Simulation summary

compound & symmetry & system & theory & frequency at 50% cumulative lattice thermal conductivity for 100 nm grains [cm⁻¹] & frequency at 90% cumulative lattice thermal conductivity for 100 nm grains [cm⁻¹] \\
\hline
ZrMg$_6$S$_8$ & #225 & T/K = 600 & r²SCAN & 78 & 259 \\
MoTbB$_4$ & #55 & T/K = 300 & r²SCAN & 112 & 381 \\
CaAl$_2$O$_7$B$_2$ & #167 & T/K = 300 & r²SCAN & 120 & 300 \\
InSc$_3$S$_6$ & #146 & T/K = 300 & r²SCAN & 58 & 201 \\
AlZn$_2$AgS$_4$ & #121 & T/K = 600 & r²SCAN & 46 & 125 \\
BaCa2O3 & P-3m1 & at 300 K & r²SCAN & 103 & 294 \\
AlI$_3$O$_9$ & #173 & T/K = 300 & r²SCAN & 47 & 135 \\
Ni$_2$MnTi$_3$P$_6$O$_{24}$ & #146 & T/K = 300 & r2SCAN+U & 70 & 195 \\